Simulation summary

Crystal; Space group; System; Functional; Result
ZnAl2Te4; I-4; neutral Al vacancy, site 2c at 0 0.5 0.25, Al-rich; r2SCAN+rVV10; "defect formation energy (no ionic relaxation) 3.82 eV; net magnetic moment change Δμ 1 μB"
Ni2Rh4Sn2B; I4/mmm; neutral Sn vacancy, Sn-rich; DFT (r2SCAN); defect formation energy (no ionic relaxation) 3.56 eV
SrAl2Ge2; P-3m1; neutral strontium vacancy defect (v_Sr), strontium-rich environment; DFT (r2SCAN); defect formation energy (no ionic relaxation) 3.57 eV
quartz (SiO2); P3221; neutral oxygen vacancy defect (v_O), oxygen-rich environment; DFT (r2SCAN); "defect formation energy (no ionic relaxation) 6.76 eV; net magnetic moment change Δμ 0.0 μB"
TiV3N4; Pm-3m; neutral vanadium vacancy defect (Va_V), vanadium-rich environment; DFT (r2SCAN); "defect formation energy (no ionic relaxation) 2.97 eV; net magnetic moment change Δμ 0.2 μB"
CuAlSeS; I212121; neutral Se vacancy, Se-rich; DFT (r2SCAN); "defect formation energy (no ionic relaxation) 4.50 eV; net magnetic moment change Δμ 0.0 μB"
YScO3; P63cm; neutral oxygen vacancy defect (v_O), Wyckoff position 4b at (1/3, 2/3, 0.25), in the O-rich limit; DFT (r2SCAN); "defect formation energy (no ionic relaxation) 6.80 eV; net magnetic moment change Δμ 0.0 μB"
CsCl-type MnZn; -; neutral manganese vacancy defect (v_Mn), manganese-rich environment; DFT (r2SCAN); "defect formation energy (no ionic relaxation) 1.42 eV; net magnetic moment change Δμ 3.6 μB"